the Cr-Co-Ga compound Cr4Co7Ga3 [R-3m, #166] was studied in r²SCAN, where its unit cell volume (hexagonal axes, Z = 3) equals 478.8 Å³.

ScSbTe3 [Cc] was studied in GGA-PBE, where its unit-cell volume equals 705.1 Å³ and its number of atoms in the cell equals 20.

Within r2SCAN+D3(BJ)-ATM, the Ti-Rh-Zn compound TiRh2Zn [Fm-3m, #225] is found to have a unit cell volume (16 atoms) of 219.4 Å³.

Within r2SCAN+SOC, the Sr-Mg-Pt-Pb compound SrMg2PtPb [I4mm, #107] is found to have a unit cell volume of 250.9 Å³, a number of formula units Z of 2 and a volume per atom of 25.09 Å³.

Cr2Tl4F2ICl5 [C2/m, #12] was studied in SevenNet-l3i5 (machine-learned potential), where its cell volume V equals 765.8 Å³ and its number of formula units Z equals 2.

HgK2SiSe4 [I-4, #82] was studied in GGA-PBE, where its unit cell volume equals 501.3 Å³ and its number of atoms in the cell equals 16.

CuSO4·5H2O [P-1] was studied in MS2, where its volume of the unit cell equals 366.7 Å³ and its number of formula units Z equals 2.

CoCu3 [Cmmm] was studied in EAM (force field), where its cell volume equals 93.16 Å³ and its number of formula units Z equals 2.

nickel vanadium sulfide (NiV3S6) [C2/m, #12] was studied in r²SCAN, where its unit-cell volume (Z = 2) equals 334.4 Å³ and its volume per atom equals 16.72 Å³.

Within GFN1-xTB (tight binding), gallium aluminum arsenide (GaAlAs2) [P-4m2, #115] is found to have a unit-cell volume of 182.4 Å³ and a number of formula units Z of 2.

Within PET-OMat-S (machine-learned potential), magnesium lutetium boride (Mg2LuB6) [Cmmm, #65] is found to have a conventional cell volume (Z = 2) of 183.7 Å³.

Within r²SCAN, Sr4PSbICl [P1, #1] is found to have a cell volume (24 atoms) of 862.6 Å³.

titanium molybdenum iron arsenide (TiMoFe2As4) [Pm, #6] was studied in HSE, where its volume of the conventional unit cell (8 atoms) equals 128.9 Å³.

Within r2SCAN+D4, H3OCl5 [Pmn21, #31] is found to have a volume of the unit cell (Z = 2) of 359.8 Å³ and a volume per atom of 19.99 Å³.

Within r2SCAN+rVV10, magnesium fluoroborate (Mg(BF4)2) [C2/m, #12] is found to have a volume of the conventional unit cell of 242.2 Å³ and a number of formula units Z of 2.

Within HSEsol, gallium aluminum bismuth nitride (Ga3AlBi3N) [Pmm2, #25] is found to have a volume of the unit cell of 184.6 Å³ and a number of formula units Z of 1.